Computed values

With r²SCAN+U, we obtain for NiIr₂F₉ (P321) an isochoric molar heat capacity at 50 K of 50 J/(mol K), an isochoric molar heat capacity at 100 K of 122 J/(mol K), an isochoric molar heat capacity at 200 K of 208 J/(mol K), an isochoric molar heat capacity at 298 K of 247 J/(mol K), an isochoric molar heat capacity at 600 K of 283 J/(mol K) and an isochoric molar heat capacity at 1000 K of 294 J/(mol K).